DFT results

r²SCAN predicts that orthorhombic TbVB$_{4}$ (#55) has a conventional cell volume (Z = 4) of 241.4 Å³.